orthorhombic ZrRuP by DFT (r2SCAN) → elastic constant C11 351 GPa, elastic constant C12 156 GPa, elastic constant C13 137 GPa, elastic constant C22 339 GPa, elastic constant C23 168 GPa, elastic constant C33 378 GPa
LiInW2O8 [#15] by DFT (r2SCAN) → elastic constant C44 65.3 GPa, elastic constant C55 61.0 GPa, elastic constant C66 34.1 GPa, elastic constant C15 6.6 GPa, elastic constant C25 -1.5 GPa, elastic constant C35 12.4 GPa
ScZr2N2 [Immm] by DFT (r2SCAN) → elastic constant C44 98.1 GPa, elastic constant C55 53.3 GPa, elastic constant C66 126 GPa
SrIn2Al2 [I4/mmm] by DFT (r2SCAN) → elastic constant C11 70.8 GPa, elastic constant C12 44.7 GPa, elastic constant C13 27.0 GPa, elastic constant C33 111 GPa, elastic constant C44 28.6 GPa, elastic constant C66 23.7 GPa
TiMoIr6 [#123] by DFT (r2SCAN) → elastic constant C11 677 GPa, elastic constant C12 122 GPa, elastic constant C13 226 GPa, elastic constant C33 580 GPa, elastic constant C44 277 GPa, elastic constant C66 169 GPa
LaMgGa4 [#191] by DFT (r2SCAN) → elastic constant C11 106 GPa, elastic constant C12 71.0 GPa, elastic constant C13 34.3 GPa, elastic constant C33 125 GPa, elastic constant C44 57.4 GPa
BaAgTaS4 [#11] by r2SCAN+rVV10 → elastic constant C44 8.9 GPa, elastic constant C55 22.5 GPa, elastic constant C66 10.1 GPa, elastic constant C15 -12.5 GPa, elastic constant C25 -7.4 GPa, elastic constant C35 12.8 GPa
moskvinite KNa2YSi6O15 by DFT (r2SCAN) → elastic constant C44 48.0 GPa, elastic constant C55 25.1 GPa, elastic constant C66 50.9 GPa
CaMnAs2O7 [#14] by r2SCAN+U → elastic constant C44 18.4 GPa, elastic constant C55 38.4 GPa, elastic constant C66 52.6 GPa, elastic constant C15 -10.1 GPa, elastic constant C25 -8.2 GPa, elastic constant C35 21.0 GPa
LiSiBO4 [#82] by DFT (r2SCAN) → elastic constant C11 195 GPa, elastic constant C12 22.4 GPa, elastic constant C13 77.3 GPa, elastic constant C33 183 GPa, elastic constant C44 92.1 GPa, elastic constant C66 80.3 GPa
Ti(SO4)2 [#146] by DFT (r2SCAN) → elastic constant C15 -0.7 GPa
Ti5Zn4Ga [#123] by DFT (r2SCAN) → elastic constant C11 208 GPa, elastic constant C12 51.1 GPa, elastic constant C13 92.3 GPa, elastic constant C33 170 GPa, elastic constant C44 110 GPa, elastic constant C66 46.0 GPa
SrMg2Hf2O7 [#139] by DFT (r2SCAN) → elastic constant C11 359 GPa, elastic constant C12 111 GPa, elastic constant C13 80.1 GPa, elastic constant C33 242 GPa, elastic constant C44 80.9 GPa, elastic constant C66 101 GPa
Fe2CoSnC [#65] by DFT (r2SCAN) → elastic constant C11 321 GPa, elastic constant C12 137 GPa, elastic constant C13 99.0 GPa, elastic constant C22 234 GPa, elastic constant C23 108 GPa, elastic constant C33 322 GPa
Sr2GeSe2S2 [#11] by r2SCAN+rVV10 → elastic constant C44 20.6 GPa, elastic constant C55 28.4 GPa, elastic constant C66 12.5 GPa, elastic constant C15 -12.2 GPa, elastic constant C25 1.4 GPa, elastic constant C35 8.1 GPa
CaScSe2 [R-3m] by DFT (r2SCAN) → elastic constant C11 125 GPa, elastic constant C12 32.8 GPa, elastic constant C13 45.6 GPa, elastic constant C33 116 GPa, elastic constant C44 58.4 GPa, elastic constant C14 18.0 GPa
NdAgAs2 [#62] by DFT (r2SCAN) → elastic constant C44 63.4 GPa, elastic constant C55 43.8 GPa, elastic constant C66 43.9 GPa
VAs2 [#12] by DFT (r2SCAN) → elastic constant C11 311 GPa, elastic constant C12 63.1 GPa, elastic constant C13 48.2 GPa, elastic constant C22 223 GPa, elastic constant C23 77.1 GPa, elastic constant C33 260 GPa
RbSbS2 [P-1] by r2SCAN+rVV10 → elastic constant C44 9.7 GPa, elastic constant C55 11.4 GPa, elastic constant C66 11.3 GPa, elastic constant C14 -0.8 GPa, elastic constant C15 1.8 GPa, elastic constant C16 2.7 GPa
TiV2O4 [#227] by r2SCAN+U → elastic constant C11 276 GPa, elastic constant C12 134 GPa, elastic constant C44 65.3 GPa
Mn2GaCr3S8 [#166] by DFT (r2SCAN) → elastic constant C11 144 GPa, elastic constant C12 63.5 GPa, elastic constant C13 55.0 GPa, elastic constant C33 154 GPa, elastic constant C44 32.7 GPa, elastic constant C14 9.2 GPa
PbNb5Se8 [C2/m] by DFT (r2SCAN) → elastic constant C11 113 GPa, elastic constant C12 36.6 GPa, elastic constant C13 43.3 GPa, elastic constant C22 157 GPa, elastic constant C23 52.2 GPa, elastic constant C33 127 GPa
SrNiIrZn [#160] by DFT (r2SCAN) → elastic constant C11 202 GPa, elastic constant C12 95.3 GPa, elastic constant C13 26.0 GPa, elastic constant C33 113 GPa, elastic constant C44 14.5 GPa, elastic constant C14 10.0 GPa
AlTe [#12] by r2SCAN+rVV10 → elastic constant C11 26.7 GPa, elastic constant C12 15.9 GPa, elastic constant C13 10.3 GPa, elastic constant C22 73.7 GPa, elastic constant C23 9.0 GPa, elastic constant C33 54.4 GPa